{"formula": "Mn3Se4Te2", "sg": "P3m1", "case": "neutral Te-on-Se antisite (site 1 of 4), 36-atom cell, from the pure elements", "xc": "r²SCAN+rVV10", "remark": "doubtful: it includes the strain energy of another functional's geometry", "E_form [eV]": 0.36}
{"formula": "PbSi5Ge6", "sg": "P3m1", "case": "neutral Pb-on-Si antisite (site 4 of 5), 36-atom cell, from the pure elements", "xc": "HSE", "remark": "doubtful: it includes the strain energy of another functional's geometry", "E_form [eV]": 0.77}
{"formula": "tetragonal CdMnTe2", "sg": "#115", "case": "neutral Te vacancy (V_Te), Te-rich", "xc": "r²SCAN+rVV10", "E_form [eV]": 3.13}
{"formula": "rhombohedral CaAu3Al7", "sg": "#167", "case": "neutral Al vacancy (V_Al) (9-fold site), 44-atom cell, from the pure elements", "xc": "HSE", "remark": "doubtful: it includes the strain energy of another functional's geometry", "E_form [eV]": 2.28}
{"formula": "monoclinic Zr3V2C5", "sg": "#12", "case": "neutral Zr antisite on the vanadium site (Zr_V), 30-atom cell, from the pure elements", "xc": "GGA-PBEsol", "E_form [eV]": -0.94}
{"formula": "Ti8CN4", "sg": "R-3m", "case": "neutral Ti vacancy (3-fold site), 26-atom cell, from the pure elements", "xc": "GGA-PBEsol", "E_form [eV]": 3.16}
{"formula": "RbCrSnSe4", "sg": "Pm", "case": "neutral Se vacancy (site 3 of 4), 28-atom cell, from the pure elements", "xc": "GGA-PBEsol", "E_form [eV]": 2.16}
{"formula": "rhombohedral TiW6", "sg": "#166", "case": "neutral W vacancy (V_W) (next to 3 Ti and 11 W), 28-atom cell, Ti-rich", "xc": "r²SCAN+SOC", "E_form [eV]": 4.91}
{"formula": "orthorhombic Ba4Ga3Ge", "sg": "#25", "case": "neutral Ge antisite on the Ga site (Ge_Ga) (site 2 of 3), 32-atom cell, from the pure elements", "xc": "HSE", "remark": "doubtful: it includes the strain energy of another functional's geometry", "E_form [eV]": -0.51}
{"formula": "cubic Ca19In8N7", "sg": "#225", "case": "neutral Ca vacancy (V_Ca), site 48h at 0 0.16 0.16, Ca-rich", "xc": "r²SCAN", "E_form [eV]": 1.87}
{"formula": "In4Ga3AlSe8", "sg": "P-42m", "case": "neutral Se vacancy (next to 1 Al and 1 Ga), 32-atom cell, from the pure elements", "xc": "GGA-PBEsol", "E_form [eV]": 2.26}
{"formula": "trigonal Ba3Hf2MnO9", "sg": "#164", "case": "neutral O vacancy (V_O) (next to 1 Hf and 1 Mn), 30-atom cell, from the pure elements", "xc": "r²SCAN", "E_form [eV]": 4.43}
{"formula": "trigonal Hf3PtCu2Zn3", "sg": "#157", "case": "neutral Pt antisite on the Zn site (Pt_Zn), 27-atom cell, from the pure elements", "xc": "r²SCAN+D3(BJ)", "remark": "doubtful: it includes the strain energy of another functional's geometry", "E_form [eV]": -1.05}
{"formula": "LaCu4P3", "sg": "P4/nmm", "case": "neutral Cu vacancy, Cu-rich", "xc": "r²SCAN", "E_form [eV]": 0.07}
{"formula": "tetragonal CaAg2Ge2", "sg": "#139", "case": "neutral Ge antisite on the Ag site (Ge_Ag), 25-atom cell, from the pure elements", "xc": "GGA-PBEsol", "E_form [eV]": 0.28}
{"formula": "rhombohedral RbLi2YCl6", "sg": "#148", "case": "neutral Y vacancy (V_Y), 40-atom cell, from the pure elements", "xc": "r²SCAN+D3(BJ)-ATM", "remark": "doubtful: it includes the strain energy of another functional's geometry", "E_form [eV]": 14.14}
{"formula": "MgMo2Si2", "sg": "P4/mbm", "case": "neutral O interstitial, 30-atom cell, from the pure elements", "xc": "HSE", "remark": "doubtful: it includes the strain energy of another functional's geometry", "E_form [eV]": -0.55}
{"formula": "trigonal ordered Ba0.5Sr0.5Al2O4", "sg": "#162", "case": "neutral native Sr interstitial (Sr_i), 42-atom cell, from the pure elements", "xc": "GGA-PBEsol", "E_form [eV]": 4.54}
{"formula": "rhombohedral Pd3AuSn2Sb6", "sg": "#148", "case": "neutral Sb antisite on the Sn site (Sb_Sn), 24-atom cell, from the pure elements", "xc": "HSE", "remark": "doubtful: it includes the strain energy of another functional's geometry", "E_form [eV]": -0.28}
{"formula": "tetragonal MnFe9Co2", "sg": "#123", "case": "neutral Mn antisite on the Fe site (Mn_Fe) (site 4 of 4), 24-atom cell, from the pure elements", "xc": "BEEF-vdW", "remark": "doubtful: it includes the strain energy of another functional's geometry", "E_form [eV]": 0.49}
{"formula": "orthorhombic V3Pt4Ni", "sg": "#47", "case": "neutral Pt vacancy (Vac_Pt) (next to 4 Pt and 8 V), 32-atom cell, from the pure elements", "xc": "HSE", "remark": "doubtful: it includes the strain energy of another functional's geometry", "E_form [eV]": 3.31}
{"formula": "D022 NbPd3", "case": "neutral Pd vacancy (V_Pd), site 2b at 0 0 0.5, Pd-rich", "xc": "r²SCAN", "E_form [eV]": 1.87}
{"formula": "monoclinic Ti5Hf2C2N5", "sg": "#12", "case": "neutral Hf antisite on the Ti site (Hf_Ti) (site 1 of 3), 42-atom cell, from the pure elements", "xc": "GGA-PBEsol", "E_form [eV]": 0.05}
{"formula": "Ruddlesden–Popper NaPrTiO4", "case": "neutral O vacancy (V_O), site 4f at 0.75 0.25 0.26, O-rich", "xc": "r²SCAN", "E_form [eV]": 6.01}
{"formula": "hexagonal Ca3CoIn3Sn2", "sg": "#189", "case": "neutral Ca vacancy (V_Ca), 27-atom cell, from the pure elements", "xc": "r²SCAN", "E_form [eV]": 1.68}
{"formula": "cubic Ca3N2", "sg": "#206", "case": "neutral N vacancy (V_N), site 8a at 0 0 0, N-rich", "xc": "r²SCAN", "E_form [eV]": 2.62}
{"formula": "rhombohedral BaTiH4", "sg": "#166", "case": "neutral H vacancy (V_H) (9-fold site), 42-atom cell, from the pure elements", "xc": "GGA-PBEsol", "E_form [eV]": 0.49}
{"formula": "monoclinic HfSn3S6Se2", "sg": "#6", "case": "neutral Sn vacancy (V_Sn) (next to 6 S), 24-atom cell, from the pure elements", "xc": "r²SCAN+rVV10", "E_form [eV]": 3.86}
{"formula": "AgIn3As2Te2", "sg": "P-4m2", "case": "neutral Ag vacancy, Ag-rich", "xc": "r²SCAN+rVV10", "E_form [eV]": 0.43}
{"formula": "tetragonal AgAu2InSb2", "sg": "#115", "case": "neutral Au vacancy (V_Au), 24-atom cell, from the pure elements", "xc": "GAM", "remark": "doubtful: it includes the strain energy of another functional's geometry", "E_form [eV]": -0.30}
{"formula": "Fe8Al2Si", "sg": "C2/m", "case": "neutral Al vacancy, Al-rich", "xc": "r²SCAN", "E_form [eV]": 2.51}
{"formula": "Ti3NbCo8", "sg": "Cm", "case": "neutral Ti vacancy (next to 12 Co, 3 Nb and 1 Ti), 36-atom cell, from the pure elements", "xc": "r²SCAN+rVV10", "E_form [eV]": 2.83}